At the r2SCAN level, Pu2AsO2 [No. 164] shows a net magnetic moment μ of 0.00 μB per atom.
According to HSE06, IrNiGe [No. 129] has an enthalpy of formation of -0.21 eV per atom.
According to r2SCAN+U+rVV10, MnIn2SnCl6 [R-3] has a net magnetic moment μ of 0.00 μB per atom.
At the r2SCAN level, AgBeF3 [No. 15] shows a cell volume per atom of 12.3 Å^3/atom.
According to r2SCAN, Y4Rh3In [No. 123] has a number of electrons in occupied 4d states per Y atom of 2.0, an occupied Y 4d band center relative to the Fermi level of -2.33 eV, a number of electrons in occupied 4d states per Rh atom of 8.4, an occupied Rh 4d band center relative to the Fermi level of -2.33 eV, a number of electrons in occupied 5s states per In atom of 1.2 and an occupied In 5s band center relative to the Fermi level of -6.06 eV.
According to HSE06+SOC, holes in Ba3SrTa2O9 [No. 164] has a maximum PF/τ at 300 K of 31 ×10¹⁰ W/(m K² s), a maximum PF/τ at 600 K of 44 ×10¹⁰ W/(m K² s) and a maximum PF/τ at 900 K of 48 ×10¹⁰ W/(m K² s).
At the r2SCAN+rVV10 level, Y4C5(010) (Pbam) deposited on cobalt monosilicide (100) (P213) shows a work of separation W_sep of 2.57 J/m2, a shortest film–substrate distance of 1.98 angstrom and a Φ(Y4C5) − Φ(CoSi) of -1.46 eV.
According to r2SCAN, La2O2(O2) [No. 38] has a shear modulus G of 47.8 GPa, a modulus of elasticity of 124 GPa, a ν of 0.30, a crystal density of 6.11 g/cm³, a bulk modulus B of 102 GPa and a universal anisotropy index (5G_V/GR + KV/KR − 6) of 0.40.